First-principles data

At the r²SCAN level, InAu5 [C2/m, no. 12] shows an electrons per atom (filled shells, Au 5d) of 9.7, a band centre from the Fermi level (filled shells, Au 5d) of -4.58 eV, an electrons per atom (filled shells, In 5s) of 1.3, a band centre from the Fermi level (filled shells, In 5s) of -6.33 eV, an electrons per atom (filled shells, In 5p) of 2.4 and a band centre from the Fermi level (filled shells, In 5p) of -4.37 eV.

At the r2SCAN+U level, CaLa2CrO6 [P-1] shows an electrons per atom (filled shells, La 5d) of 1.2, a band centre from the valence band top (filled shells, La 5d) of -2.77 eV, an electrons per atom (filled shells, La 4f) of 0.2, a band centre from the valence band top (filled shells, La 4f) of -1.94 eV, an electrons per atom (filled shells, Cr 3d) of 3.9 and a band centre from the valence band top (filled shells, Cr 3d) of -2.88 eV.

At the r2SCAN+U level, VZr2Ba3O9 [C2/m, no. 12] shows an electrons per atom (filled shells, Ba 5p) of 5.9, a band centre from the valence band top (filled shells, Ba 5p) of -11.55 eV, an electrons per atom (filled shells, Zr 4d) of 1.9, a band centre from the valence band top (filled shells, Zr 4d) of -3.96 eV, an electrons per atom (filled shells, V 3d) of 2.9 and a band centre from the valence band top (filled shells, V 3d) of -3.33 eV.

At the r²SCAN level, LiAc4RhO8 [Cmmm] shows an electrons per atom (filled shells, O 2p) of 4.7 and a band centre from the valence band top (filled shells, O 2p) of -2.26 eV.

At the r²SCAN level, Ru5La2B4 [Fmmm, no. 69] shows an electrons per atom (filled shells, B 2p) of 2.3 and a band centre from the Fermi level (filled shells, B 2p) of -3.47 eV.

At the r²SCAN level, Sn4RuMn [I4/mcm, no. 140] shows an electrons per atom (filled shells, Mn 3d) of 5.5, a band centre from the Fermi level (filled shells, Mn 3d) of -3.58 eV, an electrons per atom (filled shells, Ru 4d) of 7.6, a band centre from the Fermi level (filled shells, Ru 4d) of -2.80 eV, an electrons per atom (filled shells, Sn 5s) of 1.5 and a band centre from the Fermi level (filled shells, Sn 5s) of -7.73 eV.

According to r²SCAN, GeIrTe [P21] has an electrons per atom (filled shells, Te 5s) of 1.8, a band centre from the valence band top (filled shells, Te 5s) of -12.00 eV, an electrons per atom (filled shells, Te 5p) of 4.0 and a band centre from the valence band top (filled shells, Te 5p) of -3.92 eV.

At the r²SCAN level, MnBiS2Br [C2/m, no. 12] shows an electrons per atom (filled shells, Bi 6s) of 1.9, a band centre from the valence band top (filled shells, Bi 6s) of -10.49 eV, an electrons per atom (filled shells, Bi 6p) of 2.2, an electrons per atom (filled shells, Mn 3d) of 5.3, a band centre from the valence band top (filled shells, Mn 3d) of -2.73 eV and an electrons per atom (filled shells, S 3p) of 4.8.

According to r²SCAN, Mg7Y4Ge6 [C2/m, no. 12] has an electrons per atom (filled shells, Y 4d) of 2.2, a band centre from the Fermi level (filled shells, Y 4d) of -2.51 eV, an electrons per atom (filled shells, Ge 4s) of 1.5, a band centre from the Fermi level (filled shells, Ge 4s) of -9.00 eV, an electrons per atom (filled shells, Ge 4p) of 3.9 and a band centre from the Fermi level (filled shells, Ge 4p) of -2.70 eV.

At the r2SCAN+U level, CuBaO2 [P6_3/mmc, no. 194] shows an electrons per atom (filled shells, Ba 5p) of 5.9, a band centre from the valence band top (filled shells, Ba 5p) of -10.69 eV, an electrons per atom (filled shells, Cu 3d) of 9.3, a band centre from the valence band top (filled shells, Cu 3d) of -3.45 eV, an electrons per atom (filled shells, O 2p) of 5.2 and a band centre from the valence band top (filled shells, O 2p) of -2.05 eV.

According to r²SCAN, TaHfN3 [Pnma, no. 62] has an electrons per atom (filled shells, Hf 5d) of 2.0, a band centre from the valence band top (filled shells, Hf 5d) of -4.16 eV, an electrons per atom (filled shells, Ta 5d) of 2.6, a band centre from the valence band top (filled shells, Ta 5d) of -4.40 eV, an electrons per atom (filled shells, N 2p) of 4.1 and a band centre from the valence band top (filled shells, N 2p) of -3.58 eV.

At the r²SCAN level, AlInSc2C [P4/mmm, no. 123] shows an electrons per atom (filled shells, Sc 3d) of 1.8, a band centre from the Fermi level (filled shells, Sc 3d) of -2.32 eV, an electrons per atom (filled shells, In 5s) of 1.2, a band centre from the Fermi level (filled shells, In 5s) of -5.98 eV, an electrons per atom (filled shells, In 5p) of 2.6 and a band centre from the Fermi level (filled shells, In 5p) of -2.11 eV.

At the r²SCAN level, SnIn6Mg5 [Immm, no. 71] shows an electrons per atom (filled shells, In 5s) of 1.4, a band centre from the Fermi level (filled shells, In 5s) of -5.26 eV, an electrons per atom (filled shells, In 5p) of 2.5, a band centre from the Fermi level (filled shells, In 5p) of -3.17 eV, an electrons per atom (filled shells, Sn 5s) of 1.6 and a band centre from the Fermi level (filled shells, Sn 5s) of -6.67 eV.

According to r2SCAN+rVV10, BiAuLa [P6_3/mmc, no. 194] has an electrons per atom (filled shells, Bi 6s) of 1.7, a band centre from the Fermi level (filled shells, Bi 6s) of -11.37 eV, an electrons per atom (filled shells, Bi 6p) of 3.7 and a band centre from the Fermi level (filled shells, Bi 6p) of -2.76 eV.

According to r2SCAN+U, Co2HTeO6 [P1, no. 1] has an electrons per atom (filled shells, Co 3d) of 7.1, a band centre from the valence band top (filled shells, Co 3d) of -2.31 eV, an electrons per atom (filled shells, H 1s) of 0.3, a band centre from the valence band top (filled shells, H 1s) of -7.12 eV, an electrons per atom (filled shells, Te 5s) of 0.7 and a band centre from the valence band top (filled shells, Te 5s) of -9.98 eV.

At the r²SCAN level, Sc2Zr3Ni2 [C2/m] shows an electrons per atom (filled shells, Sc 3d) of 1.8, a band centre from the Fermi level (filled shells, Sc 3d) of -1.34 eV, an electrons per atom (filled shells, Zr 4d) of 3.2, a band centre from the Fermi level (filled shells, Zr 4d) of -1.72 eV, an electrons per atom (filled shells, Ni 3d) of 8.8 and a band centre from the Fermi level (filled shells, Ni 3d) of -2.50 eV.

According to r²SCAN, Al3MnMg2S8 [R-3m, no. 166] has an electrons per atom (filled shells, Mn 3d) of 5.2, a band centre from the Fermi level (filled shells, Mn 3d) of -3.63 eV, an electrons per atom (filled shells, Al 3p) of 1.7, an electrons per atom (filled shells, S 3p) of 4.9 and a band centre from the Fermi level (filled shells, S 3p) of -3.40 eV.

At the r²SCAN level, ScYGdSbO7 [Imma, no. 74] shows an electrons per atom (filled shells, Gd 5d) of 1.1, a band centre from the valence band top (filled shells, Gd 5d) of -2.65 eV, an electrons per atom (filled shells, Gd 4f) of 7.1, a band centre from the valence band top (filled shells, Gd 4f) of -2.65 eV, an electrons per atom (filled shells, Y 4d) of 1.1 and a band centre from the valence band top (filled shells, Y 4d) of -2.94 eV.

According to r²SCAN, Al2AgIr2CrTi2 [P-4m2, no. 115] has an electrons per atom (filled shells, Ti 3d) of 2.9, a band centre from the Fermi level (filled shells, Ti 3d) of -2.58 eV, an electrons per atom (filled shells, Cr 3d) of 5.2, a band centre from the Fermi level (filled shells, Cr 3d) of -2.19 eV, an electrons per atom (filled shells, Ir 5d) of 8.1 and a band centre from the Fermi level (filled shells, Ir 5d) of -3.59 eV.

According to r²SCAN, LN-type SnZnO3 has an electrons per atom (filled shells, Zn 3d) of 10, a band centre from the valence band top (filled shells, Zn 3d) of -4.13 eV, an electrons per atom (filled shells, Sn 5s) of 0.6, a band centre from the valence band top (filled shells, Sn 5s) of -6.54 eV, an electrons per atom (filled shells, Sn 5p) of 0.9 and a band centre from the valence band top (filled shells, Sn 5p) of -4.08 eV.

According to r²SCAN, CrRh4IrGa2 [P4/mmm] has an electrons per atom (filled shells, Cr 3d) of 4.9, a band centre from the Fermi level (filled shells, Cr 3d) of -2.21 eV, an electrons per atom (filled shells, Rh 4d) of 8.3, a band centre from the Fermi level (filled shells, Rh 4d) of -2.85 eV, an electrons per atom (filled shells, Ir 5d) of 7.8 and a band centre from the Fermi level (filled shells, Ir 5d) of -3.09 eV.

At the r²SCAN level, Sn4InMg [C2/m, no. 12] shows an electrons per atom (filled shells, In 5s) of 1.4, a band centre from the Fermi level (filled shells, In 5s) of -5.12 eV, an electrons per atom (filled shells, In 5p) of 2.0, a band centre from the Fermi level (filled shells, In 5p) of -3.83 eV, an electrons per atom (filled shells, Sn 5s) of 1.6 and a band centre from the Fermi level (filled shells, Sn 5s) of -6.94 eV.

According to r²SCAN, InLaO3 [P6_3cm, no. 185] has an electrons per atom (filled shells, La 5d) of 1.1, a band centre from the valence band top (filled shells, La 5d) of -1.79 eV, an electrons per atom (filled shells, La 4f) of 0.2, a band centre from the valence band top (filled shells, La 4f) of -0.84 eV, an electrons per atom (filled shells, In 5s) of 0.6 and a band centre from the valence band top (filled shells, In 5s) of -4.18 eV.

At the r²SCAN level, ZnCsPO4 [Pna2_1, no. 33] shows an electrons per atom (filled shells, O 2p) of 5.2 and a band centre from the valence band top (filled shells, O 2p) of -2.55 eV.

According to r²SCAN, Zn5Ir5La2 [Pmmm, no. 47] has an electrons per atom (filled shells, La 5d) of 2.4, a band centre from the Fermi level (filled shells, La 5d) of -3.00 eV, an electrons per atom (filled shells, La 4f) of 0.2, a band centre from the Fermi level (filled shells, La 4f) of -1.95 eV, an electrons per atom (filled shells, Ir 5d) of 8.3 and a band centre from the Fermi level (filled shells, Ir 5d) of -2.55 eV.

At the r²SCAN level, AlGa2Zr [I-4m2, no. 119] shows an electrons per atom (filled shells, Zr 4d) of 3.4, a band centre from the Fermi level (filled shells, Zr 4d) of -1.97 eV, an electrons per atom (filled shells, Ga 4s) of 1.1, a band centre from the Fermi level (filled shells, Ga 4s) of -6.08 eV, an electrons per atom (filled shells, Ga 4p) of 2.0 and a band centre from the Fermi level (filled shells, Ga 4p) of -3.18 eV.

At the r²SCAN level, Au2Pd4La [I4/mmm, no. 139] shows an electrons per atom (filled shells, Au 5d) of 9.7 and a band centre from the Fermi level (filled shells, Au 5d) of -4.42 eV.

According to r²SCAN, ordered YSe0.8S0.2 [I4/mmm, no. 139] has an electrons per atom (filled shells, Y 4d) of 2.2, an electrons per atom (filled shells, Se 4p) of 4.6, a band centre from the Fermi level (filled shells, Se 4p) of -5.22 eV, an electrons per atom (filled shells, S 3p) of 4.6 and a band centre from the Fermi level (filled shells, S 3p) of -5.62 eV.

According to r2SCAN+rVV10, Cs3Ca2NpSe6 [C2/m] has an electrons per atom (filled shells, Cs 5p) of 6.0, a band centre from the valence band top (filled shells, Cs 5p) of -8.25 eV, an electrons per atom (filled shells, Np 6d) of 2.5, an electrons per atom (filled shells, Np 5f) of 3.9, a band centre from the valence band top (filled shells, Np 5f) of -0.85 eV and an electrons per atom (filled shells, Se 4p) of 5.0.

At the r²SCAN level, La2Ir3AuSi4 [P-4m2] shows an electrons per atom (filled shells, La 5d) of 2.3, a band centre from the Fermi level (filled shells, La 5d) of -2.92 eV, an electrons per atom (filled shells, La 4f) of 0.2, a band centre from the Fermi level (filled shells, La 4f) of -2.13 eV, an electrons per atom (filled shells, Ir 5d) of 8.1 and a band centre from the Fermi level (filled shells, Ir 5d) of -3.05 eV.

According to r²SCAN, Ni7Sc2 [P6_3/mmc, no. 194] has an electrons per atom (filled shells, Sc 3d) of 1.9, a band centre from the Fermi level (filled shells, Sc 3d) of -2.48 eV, an electrons per atom (filled shells, Ni 3d) of 8.9 and a band centre from the Fermi level (filled shells, Ni 3d) of -2.11 eV.

At the r²SCAN level, La4NiAl [P21/m] shows an electrons per atom (filled shells, La 5d) of 2.3, a band centre from the Fermi level (filled shells, La 5d) of -1.41 eV, an electrons per atom (filled shells, La 4f) of 0.1, a band centre from the Fermi level (filled shells, La 4f) of -1.14 eV, an electrons per atom (filled shells, Ni 3d) of 8.8 and a band centre from the Fermi level (filled shells, Ni 3d) of -2.15 eV.